Computed values

Calculations on TlPd2S3 in R-3m, No. 166 with r2SCAN+rVV10 yield a total magnetic moment per formula unit of 0.00 Bohr magnetons.
With optB88-vdW, we obtain for Hf2VTe6 in C2/m, No. 12 (remark: other calculations of this phase find no net moment) a M_tot of 1.61 μB per formula unit.
Calculations on ZrMoO5 in P21/c, No. 14 with r2SCAN+rVV10 yield a magnetic moment per formula unit of 0.00 μB.
With r2SCAN+U+rVV10, we obtain for LiWBr6 in C2/m, No. 12 a net magnetic moment of 0.00 μB per formula unit.
With r2SCAN, we obtain for SrCa2F6 in I4/mmm, No. 139 a total magnetic moment per formula unit of 0.00 μB.
With r2SCAN+rVV10, we obtain for SnTe5 in P2/m, No. 10 a M_tot of 0.00 μB per formula unit.
Calculations on MgW6O12 in R-3, No. 148 with r2SCAN yield a net moment per formula unit of 0.00 μB.
With r2SCAN, we obtain for NaCa6NiGe2O12 in R32 a total spin moment per formula unit of 0.00 μB.
Calculations on LiAlSiO4 in I212121, No. 24 with r2SCAN yield a M_tot of 0.00 μB per formula unit.
Calculations on LaFeSi2 in R-3m, No. 166 with r2SCAN yield a magnetic moment of 0.00 μB/formula unit.
Calculations on Ti4CO2 in Cmmm with r2SCAN+rVV10 yield a magnetic moment of 0.00 μB per formula unit.
With r2SCAN, we obtain for Sc6OsO12 in R-3, No. 148 a magnetic moment of 0.00 μB/formula unit.
Calculations on MnGa2O4 in P-3m1 with rVV10 (remark: not the ground state) yield a net moment per formula unit of 4.75 μB.
Calculations on Ag3Be8Ga2AlO14 in P-3m1, No. 164 with r2SCAN yield a magnetic moment per formula unit of 0.00 μB.
With r2SCAN+U, we obtain for rubidium manganese fluoride (RbMnF3) in P63/mmc, No. 194 a net magnetic moment of 0.00 μB/formula unit.
With revTPSS, we obtain for MnP-type nickel monosilicide a total spin moment per formula unit of 0.00 μB.
With r2SCAN, we obtain for Gd2OsGe in Amm2, No. 38 a magnetic moment per formula unit of 0.18 μB.
With r2SCAN, we obtain for yttrium oxytelluride (Y2O2Te) in P-3m1, No. 164 a magnetic moment per formula unit of 0.00 μB.
With r2SCAN+rVV10, we obtain for KMn2Cd2As3 in R3m, No. 160 a total magnetic moment per formula unit of 0.00 Bohr magnetons.
With r2SCAN+rVV10, we obtain for cadmium silicon phosphide (CdSiP2) in Pca21, No. 29 a total spin moment per formula unit of 0.00 μB.
With r2SCAN, we obtain for lithium nickel oxide (LiNiO2) in C2/m, No. 12 (remark: other calculations of this phase find no net moment) a net magnetic moment of 1.0 μB/formula unit.
Calculations on Mg7Ta16SbO48 in Fmmm with HSE06 yield a net moment of 0.00 μB/formula unit.
With r2SCAN, we obtain for Be4Si3P2Se3 in P-4m2, No. 115 a magnetic moment per formula unit of 0.00 μB.
Calculations on barium iridate (BaIrO3) in Pnma, No. 62 with r2SCAN yield a total magnetic moment of 0.41 μB/formula unit.